Computed values

BEEF-vdW predicts that Mo$_{4}$GeSi$_{7}$ [Pmm2] has a unit cell volume of 165.2 Å³, a number of formula units Z of 1 and a volume per atom of 13.76 Å³.